Computed values

When BeB$_{2}$C$_{2}$ [Pmc2$_{1}$] is calculated with DFT (r2SCAN), the net spin moment is 0.00 μ_B/atom.
We ran DFT (r2SCAN) on Al$_{3}$Ga$_{2}$Li [P4/mmm] and found that its net spin moment is 0.00 μ_B/atom.
When CaSbO$_{2}$I [I4mm] is calculated with r2SCAN+rVV10, the net spin moment is 0.00 μ_B/atom.
We ran r2SCAN+rVV10 on SnFe$_{2}$SrO$_{6}$ [P4/mmm] and found that its net spin moment is 0.77 μ_B/atom.